Computed values

- pyrochlore Nd$_{2}$Sn$_{2}$O$_{7}$, at 300 K: DFT-r2SCAN median free path (heat carriers) 93 nm, median speed (heat carriers) 3.4 km/s, median lifetime (heat carriers) 26 ps
- NaZn$_{3}$(H$_{2}$AsO$_{4}$)(AsO$_{4}$)$_{2}$ (C2/c, No. 15): DFT-r2SCAN nearest neighbours (H–O) 1.08 Å, nearest neighbours (As–O) 1.67 Å, nearest neighbours (Zn–O) 2.02 Å, nearest neighbours (Na–O) 2.35 Å
- C$_{20}$H$_{10}$Br$_{2}$N$_{2}$ (C2/c, No. 15): r2SCAN + spin-orbit coupling valence spin splitting 0.00 meV, valence spin splitting coefficient α 0.00 eV Å, conduction spin splitting 0.00 meV, conduction spin splitting coefficient α 0.00 eV Å
- CoP$_{3}$ (Im$\bar{3}$, No. 204): DFT-r2SCAN reflectance (450 nm) 49 %, reflectance (550 nm) 47 %, reflectance (633 nm) 45 %, reflectance (650 nm) 44 %
- non-crystalline Te$_{38}$Ge$_{36}$As$_{26}$: r2SCAN+rVV10 (remark: a learned potential made the glass) density 5.316 g/cm³, Young's modulus 30.810 GPa, mean coordination 2.970, mean bond length 2.587 Å, formation energy 0.074 eV/atom
- NaLi$_{2}$YCl$_{6}$ (R3, No. 146): DFT-r2SCAN mean electron effective mass 5.10 m_e
- La2CoMnO6 (R-3): GW (G₀W₀@r2SCAN) calculated band gap 1.73 eV
- Ag$_{2}$HgSnS$_{2}$Se$_{2}$ (P1, No. 1), P1 order with 50% unlike pairs: MACE-MPA-0 (machine-learned potential) formation energy -0.20 eV/atom
- Sm(SeO$_{3}$)Cl (Pnma, No. 62), carbon on the oxygen site, site 4c at 0.25 0.25 0.81: DFT-HSE06 (remark: 4f levels left out) transition level above valence band (+3/+2) 0.82 eV, transition level below conduction band (+3/+2) 5.22 eV, transition level above valence band (+2/+1) 1.96 eV, transition level below conduction band (+2/+1) 4.09 eV, transition level above valence band (+1/0) 3.10 eV, transition level below conduction band (+1/0) 2.94 eV
- ordered Cd$_{0.75}$Zn$_{0.25}$S$_{0.75}$Te$_{0.25}$ (P3m1, No. 156), -1.5% biaxial strain in the (0001) plane: DFT-HSE06 calculated band gap 0.54 eV
- LaCoNb$_{2}$O$_{7}$Br (P4/mmm, No. 123), +0.75% biaxial strain in the (001) plane: TASK density of states within about 0.4 eV of the Fermi level 0.243 states/eV per atom, spin polarisation near the Fermi level -96.11 %, largest spin moment on one atom 2.693 μB
- K3Tl2GaBr6 (C2/m): r2SCAN+rVV10 mean electron effective mass 0.47 m_e
- 9R perovskite BaSiO$_{3}$, aluminum on the silicon site, site 6c at 0 0 0.38: r2SCAN with HSE06 band edges (remark: further charges may be stable; Its formation energy is below zero at every Fermi level, so either the crystal takes up this defect in bulk, or a competing phase that would limit it isn't listed) unpaired electrons (charge 0) 1, unpaired electrons (charge -1) 0.00
- LiBiIn$_{2}$Cl$_{6}$ (P2$_{1}$/c, No. 14): r2SCAN+rVV10 energy above hull 96 meV/atom, cohesive energy 3.04 eV/atom, density 4.08 g/cm³, formation energy with spin-orbit coupling -1.260 eV/atom
- YCoGe (P4/nmm, No. 129): DFT-r2SCAN shear modulus 56.5 GPa, Young's modulus 140 GPa, Poisson ratio 0.24, density 6.56 g/cm³, hydrostatic bulk modulus 89.3 GPa, universal anisotropy index 0.25
- CaIrSn$_{2}$ (Cmcm, No. 63): DFT-r2SCAN plasma energy 4.0 eV, root mean square Fermi speed 0.63 ×10⁶ m/s, states of both spins at Fermi level 0.34 per eV per atom, electron phonon coupling lambda 0.31, transport electron phonon coupling 0.30, phonon energy below which half of the transport coupling lies 13 meV